Calculated properties

r2SCAN shifted to the HSE06 gap gives NaVTcS3 in P-1 a calculated absorption edge offset above E_g of 0.04 eV, an energy at which direct absorption first reaches 10 per micrometre of 1.02 eV, a direct contribution to the absorption coefficient at 589 nm of 31 per μm and an ideal PCE at 0.5 μm absorber thickness (direct transitions only) of 29.1 %.